Q: What does r²SCAN+rVV10 with HSE06 band edges give for an AlP(110) (F-43m)/AgInO2(01-12) (R-3m) stack?
A: The VBM of AlP relative to AgInO2 is 0.82 eV and the CBM of AlP relative to AgInO2 is 1.46 eV.

Q: What does r²SCAN+rVV10 with HSE06 band edges give for F-43m CuBr(110) on Fm-3m CaF2(110)?
A: The VBM of CuBr relative to CaF2 is 4.60 eV and the CBM of CuBr relative to CaF2 is -2.71 eV.

Task: estimate the r²SCAN+rVV10 with HSE06 band edges result for P21/c As2Se3(010) on P-62m SrAs(10-10).
Answer: VBM of As2Se3 relative to SrAs -0.53 eV and CBM of As2Se3 relative to SrAs 0.86 eV

Q: What does r²SCAN+rVV10 with HSE06 band edges give for a FeP2(010) (Pnnm)/Na2PtO2(011) (Immm) stack?
A: The VBM of FeP2 relative to Na2PtO2 is -0.54 eV and the CBM of FeP2 relative to Na2PtO2 is -2.11 eV.

Q: What does r²SCAN+rVV10 with HSE06 band edges give for an AlF3(01-12) (R-3c)/ZnO(10-10) (P63mc) stack?
A: The VBM of AlF3 relative to ZnO is -4.75 eV and the CBM of AlF3 relative to ZnO is 3.47 eV.

Q: What does r²SCAN+rVV10 with HSE06 band edges give for a Sr3SiO5(110) (P4/ncc)/HfO2(210) (Pca21) stack?
A: The VBM of Sr3SiO5 relative to HfO2 is 0.426 eV and the CBM of Sr3SiO5 relative to HfO2 is -0.00306 eV.

Q: What does r²SCAN+rVV10 with HSE06 band edges give for a HfS2(0001) (P-3m1)/CdSe(110) (F-43m) stack?
A: The VBM of HfS2 relative to CdSe is -0.482 eV and the CBM of HfS2 relative to CdSe is -0.0259 eV.

Q: What does r²SCAN+rVV10 with HSE06 band edges give for a SrIn2P2(0001) (P63/mmc)/Sr3SiO5(101) (P4/ncc) stack?
A: The VBM of SrIn2P2 relative to Sr3SiO5 is 2.89 eV and the CBM of SrIn2P2 relative to Sr3SiO5 is -1.72 eV.